{"compound": "GeSi6C", "space_group": "P3m1, No. 156", "system": "+1.5% equibiaxial strain in (0001)", "method": "GFN1-xTB (tight binding)", "V/N [Å3/atom]": 20.0}